At the r²SCAN level, ThAg2As2 [P-3m1, no. 164] shows a total magnetic moment per formula unit of 0.00 μ_B.
At the r2SCAN+rVV10 level, Zn3BeTe4 [I-42m, no. 121] shows a magnetic moment per formula unit of 0.00 μB.
According to PBE, Ca2Ir2Si [C2/c] has a total spin moment per formula unit of 0.00 μB.
At the r²SCAN level, DyCu4Al8 [I4/mmm, no. 139] (remark: 4f moments left out) shows a total magnetic moment of 0.00 μB per formula unit.
According to r²SCAN, YFe3Si2 [P63/mmc] has a total magnetic moment of 5.9 μB per formula unit.
According to r²SCAN, Cs2Na2IrO4 [C2/m, no. 12] has a magnetic moment per formula unit of 0.00 μB.
According to TM, UFeAl [P-62m, no. 189] (remark: doubtful) has a total magnetic moment per formula unit of 0.96 μ_B.
At the r2SCAN+rVV10 level, Cu2SnTaTe5 [P2/c, no. 13] shows a magnetic moment per formula unit of 0.00 μB.